| formula | symmetry | system | functional | result |
|---|---|---|---|---|
| LaIrP | I41md | - | r²SCAN | density 9.68 g/cm³; energy above competing phases 35 meV/atom; states at Fermi level 0.55 per eV per atom |
| GaAl₂P₂As | P3m1 | +2% biaxial strain in the (0001) plane | GLLB-SC | theoretical band gap 2.18 eV |